{"formula": "CuBS2", "sg": "I-42d", "case": "temperature: 300", "xc": "hybrid DFT (HSE06)", "lattice thermal conductivity in its best direction at 300 K by the Boltzmann equation in HSE06 [W/(m K)]": 11.96, "mean lattice thermal conductivity with one isotope of each element at 300 K by the Boltzmann equation in HSE06 [W/(m K)]": 10.94, "share of the heat-carrying phonons' scattering that is by four-phonon collisions at 300 K by the Boltzmann equation in HSE06 [%]": 9.3, "free path beyond which half of the heat is carried at 300 K by the Boltzmann equation in HSE06 [nm]": 217.2, "lattice thermal conductivity along a at 300 K by the Boltzmann equation in HSE06 [W/(m K)]": 10.19, "lattice thermal conductivity along b at 300 K by the Boltzmann equation in HSE06 [W/(m K)]": 10.19}
{"formula": "ZrPdSn", "sg": "F-43m", "case": "temperature: 300", "xc": "hybrid DFT (HSE06)", "lattice thermal conductivity in its best direction at 300 K by the Boltzmann equation in HSE06 [W/(m K)]": 16.22, "mean lattice thermal conductivity with one isotope of each element at 300 K by the Boltzmann equation in HSE06 [W/(m K)]": 17.53, "share of the heat-carrying phonons' scattering that is by four-phonon collisions at 300 K by the Boltzmann equation in HSE06 [%]": 4.9, "free path beyond which half of the heat is carried at 300 K by the Boltzmann equation in HSE06 [nm]": 48.0, "lattice thermal conductivity along a at 300 K by the Boltzmann equation in HSE06 [W/(m K)]": 16.22, "lattice thermal conductivity along b at 300 K by the Boltzmann equation in HSE06 [W/(m K)]": 16.22}